Task: estimate the HSE06 with spin–orbit coupling result for holes in BaCa6O(PO4)4 [#166] (remark: The holes are so heavy that they may hop rather than move in bands, which the calculation assumes).
Answer: Seebeck coefficient at 900 K (doping 1e+18 per cm³) 818 μV/K, Seebeck coefficient at 900 K (doping 1e+19 per cm³) 620 μV/K, Seebeck coefficient at 900 K (doping 1e+20 per cm³) 421 μV/K and Seebeck coefficient at 900 K (doping 1e+21 per cm³) 216 μV/K

Q: What does HSE06 with spin–orbit coupling give for free carriers (electrons) in RbZn4(BO3)3 [#13]?
A: The Seebeck coefficient at 900 K (doping 1e+18 per cm³) is -542 μV/K, the Seebeck coefficient at 900 K (doping 1e+19 per cm³) is -345 μV/K and the Seebeck coefficient at 900 K (doping 1e+20 per cm³) is -161 μV/K.

Q: What does r2SCAN with spin–orbit coupling give for electrons in cubic HfO2 [Fm-3m]?
A: The Seebeck coefficient at 900 K (doping 1e+18 per cm³) is -755 μV/K, the Seebeck coefficient at 900 K (doping 1e+19 per cm³) is -557 μV/K, the Seebeck coefficient at 900 K (doping 1e+20 per cm³) is -361 μV/K and the Seebeck coefficient at 900 K (doping 1e+21 per cm³) is -184 μV/K.

Q: What does HSE06 with spin–orbit coupling give for free carriers (electrons) in SiO2 [#72]?
A: The Seebeck coefficient at 900 K (doping 1e+18 per cm³) is -548 μV/K, the Seebeck coefficient at 900 K (doping 1e+19 per cm³) is -351 μV/K and the Seebeck coefficient at 900 K (doping 1e+20 per cm³) is -167 μV/K.